Computed values

With r2SCAN+rVV10, we obtain for K₂PbCuCl₆ (#14) a conventional cell volume of 525.8 Å³ and a number of atoms in the cell of 20.
Calculations on SrCaCuGa (#38) with AM05 yield a conventional cell volume (Z = 2) of 217.0 Å³.
With LDA, we obtain for NaLaZr₂O₆ (#121) a unit cell volume (Z = 2) of 261.4 Å³.
Calculations on Ba₄SbTe₂I (#69) with HSE06 yield a unit-cell volume of 1421 Å³, a number of formula units Z of 4 and a volume per atom of 44.42 Å³.
With HISS, we obtain for ScRhCu4 (F-43m) a unit cell volume of 323.4 Å³, a number of atoms in the cell of 24 and a volume per atom of 13.47 Å³.
With EAM (force field), we obtain for gamma-TiCu a cell volume (4 atoms) of 59.39 Å³.
Calculations on MgGa₅ (#189) with r2SCAN yield a unit cell volume of 109.2 Å³ and a number of atoms in the cell of 6.
Calculations on Bi₅SbSe₆ (#156) with PBE+D3(BJ) yield a unit cell volume of 345.2 Å³ and a number of formula units Z of 1.
With r2SCAN-L, we obtain for CrAu₃ (#221) a unit cell volume (Z = 1) of 70.14 Å³ and a volume per atom of 17.54 Å³.
With MACE-MPA-0 (machine-learned potential), we obtain for Y₆Bi₂SbO₆ (#69) a unit cell volume (Z = 4) of 1217 Å³.
Calculations on LaFeCoB2 (I-4m2) with PBEsol (remark: doubtful: it relaxed to a cell whose proportions differ from the given one's by over 8%) yield a unit cell volume of 130.4 Å³ and a number of atoms in the cell of 10.
With r2SCAN, we obtain for Zr₂InGa (#123) a unit cell volume of 81.05 Å³ and a number of formula units Z of 1.
With PBE, we obtain for MgSn₃ (#221) a unit cell volume of 104.8 Å³ and a number of formula units Z of 1.
With rVV10, we obtain for CSe₂ (#136) a cell volume V (Z = 2) of 178.6 Å³.
With r2SCAN, we obtain for KZn₄P₃ (#166) a cell volume V (hexagonal axes) of 478.1 Å³ and a number of atoms in the cell of 24.
Calculations on CoPt₂Ni (#47) with PET-OMat-S (machine-learned potential) yield a cell volume (4 atoms) of 53.50 Å³.
With PBE, we obtain for KLuF4 (R-3m) a volume of the conventional unit cell (hexagonal axes) of 290.2 Å³, a number of formula units Z of 3 and a volume per atom of 16.12 Å³.
Calculations on CsCoZrSe3 (P21/m) with r2SCAN+rVV10 yield a unit cell volume of 326.0 Å³ and a number of atoms in the cell of 12.
With PET-OMat-S (machine-learned potential), we obtain for CuAl2 (Cmmm) a unit cell volume of 174.1 Å³ and a number of atoms in the cell of 12.
Calculations on Ca₄Te₃S (#221) with SCAN yield a conventional cell volume of 241.8 Å³ and a number of formula units Z of 1.
Calculations on Ca₂Zr₂N₃ (#166) with optB86b-vdW yield a cell volume V (hexagonal axes, Z = 3) of 325.3 Å³.
Calculations on Y6GaAlN8 (C2/m) with PBEsol yield a volume of the conventional unit cell (32 atoms) of 413.9 Å³ and a volume per atom of 12.93 Å³.
With r2SCAN+rVV10, we obtain for ZnB₂O₄ (#82) a volume of the unit cell of 115.2 Å³, a number of formula units Z of 2 and a volume per atom of 8.230 Å³.
With r2SCAN, we obtain for SrSiF6 (R-3) a conventional cell volume (hexagonal axes) of 328.8 Å³ and a number of formula units Z of 3.
With PBE+D3(BJ), we obtain for CdI2-type MgI₂ a cell volume V (Z = 1) of 100.4 Å³.
Calculations on CdSnSb₂ (#160) with SevenNet-l3i5 (machine-learned potential) yield a cell volume V (hexagonal axes, 12 atoms) of 436.2 Å³ and a volume per atom of 36.35 Å³.
With AM05, we obtain for SiGe₂ (#164) a unit cell volume (Z = 2) of 132.4 Å³.
Calculations on Bi₂O₂S (#164) with PBEsol yield a unit cell volume (Z = 1) of 90.98 Å³ and a volume per atom of 18.20 Å³.
Calculations on NaCuTiS3 (Pnma) with r2SCAN yield a volume of the unit cell of 441.1 Å³, a number of atoms in the cell of 24 and a volume per atom of 18.38 Å³.
With r2SCAN+rVV10, we obtain for CuPd₄In (#65) a unit cell volume of 178.7 Å³ and a number of atoms in the cell of 12.
With r2SCAN, we obtain for gamma'-Bi₂MoO₆ a volume of the conventional unit cell of 2184 Å³ and a number of atoms in the cell of 144.
Calculations on Ni5PdP2 (Immm) with r2SCAN yield a cell volume V (16 atoms) of 186.2 Å³.